First-principles data

G0W0@r²SCAN, with spin-orbit coupling where it matters, at 300 K run on Ga2GeSe (I-42d) finished: hole DOS effective mass (G0W0) = 0.75 m_e
G0W0@r²SCAN, with spin-orbit coupling where it matters, at 300 K run on BiZn2AlTe2 (P3m1), start: r²SCAN, carriers: holes finished: hole DOS effective mass (G0W0) = 0.33 m_e